Computed values

1. NbNi2Pd in Pmmn: r²SCAN stiffness matrix element C11 365 GPa, stiffness matrix element C12 148 GPa, stiffness matrix element C13 150 GPa, stiffness matrix element C22 367 GPa, stiffness matrix element C23 163 GPa, stiffness matrix element C33 355 GPa
2. zinc-blende ZnTe, substitutional phosphorus on the tellurium site paired with a tellurium vacancy defect: r²SCAN (remark: the host may rearrange around P_Te–v_Te(-1); P_Te–v_Te can rearrange into a lower defect) transition level ε(-/+) measured from the VBM 0.99 eV
3. Cs2Cu2TiGeO6 in P21/m, (001) surface: r²SCAN surface semilocal ionization energy 2.15 eV, surface electron affinity χ from a semilocal functional 0.89 eV
4. monoclinic Sc₂Zr₃Ni₂ intermetallic in C2/m, no. 12: r²SCAN Im ε_inter at ħω = 0.5 eV 65, Im ε_inter at ħω = 0.75 eV 51, Im ε_inter at ħω = 1 eV 39, Im ε_inter at ħω = 1.25 eV 32, Im ε_inter at ħω = 1.5 eV 30, Im ε_inter at ħω = 2 eV 23
5. monoclinic La₄Pd₅Au₂ intermetallic in P2/m, no. 10: r²SCAN ρλ product along the least favorable axis 35.9 ×10⁻¹⁶ Ω m²
6. rhombohedral Ca₂Zn₁₇ intermetallic in R-3m, no. 166: r²SCAN ΔE_f -0.20 eV per atom
7. Cs4CrSe4 in P42/nmc: r2SCAN+rVV10 ΔE_f -1.20 eV per atom
8. IrGa15Bi8P8 in C2: r2SCAN+rVV10 G 28 GPa, E-modulus 74 GPa
9. C12H6O2Br4 in C2: r2SCAN+rVV10 stiffness matrix element C11 59.3 GPa, stiffness matrix element C12 9.2 GPa, stiffness matrix element C13 6.9 GPa, stiffness matrix element C22 18.3 GPa, stiffness matrix element C23 8.0 GPa, stiffness matrix element C33 24.6 GPa
10. monoclinic BaSrCu₂Si₄ (barium strontium copper silicide) in C2/m, no. 12, (2,2) superlattice: MACE-MPA-0 (machine-learned potential) ΔE_f -0.31 eV per atom
11. tetragonal Sr₂NiRhO₆ (strontium nickel rhodium oxide) in I4/m, no. 87: r2SCAN+U shifted to the HSE06 gap long-wavelength refractive index 3.12, clamped-ion dielectric permittivity ε(∞) 9.77, refractive index at 589 nm 3.35, birefringence Δn at long wavelengths 0.023, optical birefringence at 589 nm 0.421, direct absorption onset at α = 1 μm⁻¹ 1.35 eV
12. orthorhombic Cu3 P1 S2 Se2 in Pmn2₁, no. 31: r²SCAN electric field gradient (EFG) V_zz at phosphorus nuclei -0.80 ×10²¹ V/m², EFG asymmetry parameter η at the P site 0.24, electric field gradient (EFG) V_zz at sulfur nuclei 17.2 ×10²¹ V/m², EFG asymmetry parameter η at the S site 0.04, magnitude of e²qQ/h at the S site 28.8 MHz, highest pure quadrupole resonance frequency of sulfur 14.4 MHz
13. tetragonal Ge1 Mo1 O4 in I4₁md, no. 109: r²SCAN spontaneous magnetization 0.37 T, spin polarization at the Fermi level 100 %
14. sinoite (Si₂ON₂): G₀W₀@r2SCAN theoretical minimum direct band gap (G0W0+SOC) 7.63 eV, theoretical offset of the smallest direct gap above the band gap in G0W0 with SOC 0.00 eV
15. cubic Yb₄MgPd intermetallic in F-43m, no. 216: r²SCAN average Bader volume per Yb atom 25.3 Å3, average Bader volume per Mg atom 34.1 Å3, average Bader volume per Pd atom 36.2 Å3
16. tetragonal Br2 Co1 O2 Sr2 in I4/mmm, no. 139: HSE06 magnitude of the largest Co magnetic moment within atomic spheres 2.52 Bohr magnetons
17. tetragonal Ti₄IrCu intermetallic in P4/mmm, no. 123: r²SCAN DOS near E_F (about ±0.4 eV) 0.621 states/eV per atom
18. Mg2SiO4 in Cmc21, O vacancy, site 4a at 0 0.29 0.64: HSE06 (remark: further charges may be stable) transition level ε(+/2+) measured from the VBM 3.77 eV, transition level ε(+/2+) measured down from the CBM 2.97 eV, transition level ε(0/+) measured from the VBM 3.94 eV, transition level ε(0/+) measured down from the CBM 2.80 eV
19. V₂AlC MAX phase in P6₃/mmc, no. 194: PBEsol (remark: without LO-TO splitting) maximum zone-center phonon frequency (no LO-TO splitting) 723 1/cm
20. cubic ScCa₂TaO₆ (scandium calcium tantalum oxide) in Fm-3m, no. 225, cell parameters taken from ScPb₂TaO₆: LDA theoretical lowest direct band-gap energy E_dir 3.001 eV
21. monoclinic Br1 I3 Pa1 in C2/m, no. 12: HSE06 theoretical energy band gap 2.75 eV
22. santite (KB₅O₆(OH)₄·2H₂O), holes: HSE06 with spin–orbit coupling (remark: The holes are so heavy that they may hop rather than move in bands, which the calculation assumes) S at carrier concentration 1e+18 cm⁻³ and T = 900 K 786 uV/K, S at carrier concentration 1e+19 cm⁻³ and T = 900 K 588 uV/K, S at carrier concentration 1e+20 cm⁻³ and T = 900 K 389 uV/K, S at carrier concentration 1e+21 cm⁻³ and T = 900 K 189 uV/K
23. L12 SnPt₃ in Pm-3m, no. 221: r²SCAN lattice constant a 4.030 Å, mass density 17.86 g/cm^3, mean distance to the closest neighbouring atom 2.849 Å, mean interatomic distance between tin and its 12 nearest neighbouring atoms 2.849 Å; vs expt.: a = 4.01 Å (L1_2, 298 K)
24. zinc oxide (10-10) on top of magnesium titanate (01-12), lattice match 2: r2SCAN+rVV10 interface separation energy 1.20 J/m2, shortest interfacial contact distance 1.91 Å, interface dipole Δ 0.139 eV
25. paracostibite (CoSbS): r2SCAN with spin–orbit coupling (remark: The undoped crystal's own electrons and holes change the coefficient by 10 μV/K or more up to 10¹⁹ per cm³ at 600 K and up to 10²⁰ at 900 K, and the second set's often at heavier doping and lower temperature too. Those values, of which some even have their sign reversed, hang on the gap, and on giving electrons and holes the same relaxation time. r2SCAN usually makes a gap too narrow. HSE06 gives these bands a gap of 1.32 eV) intrinsic a-axis conductivity per unit relaxation time (σ_a/τ) at T = 300 K 2.1e-05 ×10¹⁸ per Ω m s, intrinsic a-axis conductivity per unit relaxation time (σ_a/τ) at T = 600 K 0.029 ×10¹⁸ per Ω m s, intrinsic a-axis conductivity per unit relaxation time (σ_a/τ) at T = 900 K 0.41 ×10¹⁸ per Ω m s, intrinsic b-axis conductivity per unit relaxation time (σ_b/τ) at T = 300 K 1.2e-05 ×10¹⁸ per Ω m s, intrinsic b-axis conductivity per unit relaxation time (σ_b/τ) at T = 600 K 0.021 ×10¹⁸ per Ω m s, intrinsic b-axis conductivity per unit relaxation time (σ_b/τ) at T = 900 K 0.32 ×10¹⁸ per Ω m s
26. trigonal Hf1 Nb1 S3 Te1 in P3m1, no. 156, uniaxial strain ε = +0.75% along [1-100]: r2SCAN+rVV10 average strain perpendicular to the loading direction -0.155 %
27. Sr5CaMg6 in Immm: r²SCAN ΔE_f -0.05 eV per atom
28. YCoAl2 in Cmcm, +1.5% uniaxial strain along [100], other dimensions held: PET-OMat-S (machine-learned potential) lowest optical phonon frequency at Γ (imaginary shown as negative) 111.4 1/cm
29. La2YSn2 in P4/mbm: r²SCAN average QTAIM charge of La 1.24 e, average QTAIM charge of Y 0.96 e, average QTAIM charge of Sn -1.72 e
30. monoclinic Ca4 N4 Si1 in P2₁/c, no. 14, free carriers (electrons): r2SCAN with spin–orbit coupling S at carrier concentration 1e+18 cm⁻³ and T = 300 K -415 uV/K, S at carrier concentration 1e+19 cm⁻³ and T = 300 K -224 uV/K, S at carrier concentration 1e+20 cm⁻³ and T = 300 K -77 uV/K
31. ZrTi2NbVN5 in R3m: r²SCAN mean atomic volume 10.2 A^3/atom
32. monoclinic Br3 N1 Pr1 Y1 in C2/m, no. 12: r2SCAN+rVV10 (remark: 4f levels left out) energy above the convex hull 31 meV atom⁻¹, mass density 4.94 g/cm^3